r2SCAN+rVV10 gives tetragonal RuO2(100)/orthorhombic FeP2(010) a shortest film–substrate distance of 1.56 Å and an interface dipole potential of 0.67 eV. r2SCAN+SOC gives SrZnBi2 (I4/mmm) (remark: The undoped crystal's own electrons and holes change the coefficient by 10 μV/K or more up to 10²⁰ per cm³ at 300 K, up to 10²¹ at 600 K and up to 10²¹ at 900 K, and the second set's often at heavier doping and lower temperature too. Those values, of which some even have their sign reversed, hang on the overlap, and on giving electrons and holes the same relaxation time. r2SCAN can close a real gap. HSE06 gives these bands no gap) a n_i(300 K) of 1.4e+20 cm⁻³, a n_i(600 K) of 2.7e+20 cm⁻³ and a n_i(900 K) of 4.3e+20 cm⁻³.